Ti2Si5 (Cmcm, No. 63)
functional: r²SCAN
formation energy: -0.2 eV/atom

BaCaI4 (P2/m, No. 10)
functional: r2SCAN+SOC
valence spin splitting: 0.00 meV
valence spin splitting coefficient α: 0.00 eV Å
conduction spin splitting: 0.00 meV
conduction spin splitting coefficient α: 0.00 eV Å

YRu2GeAs (I4mm, No. 107)
functional: MACE-MPA-0 (machine-learned potential)
remark: without LO-TO splitting
highest zone-center phonon: 261 cm-1

PbCuScSe3 (Cmcm, No. 63)
functional: r²SCAN
field gradient Vzz (Sc): 0.84 ×10²¹ V/m²
field gradient's asymmetry (Sc): 0.81
quadrupole coupling size (Sc): 4.48 MHz
highest NQR line (Sc): 0.892 MHz

In4GaP4As (Imm2)
functional: r²SCAN
lowest optical phonon at the zone centre (negative if imaginary): 49.38 cm⁻¹

AmSb5O12 (R-3m, No. 166)
functional: r²SCAN
magnetic moment: 0.3 μB/atom

Mo2FeB2 (P4/mbm)
functional: GGA-PBEsol
reflectance at 589 nm: 57.76 %
refractive index at 589 nm: 3.712
refractive index at 193 nm: 1.782

Hf3ZrS8 (R-3m, No. 166), +2.4% uniaxial strain along [1-100]
functional: GLLB-SC
electron effective mass: 0.54 m_e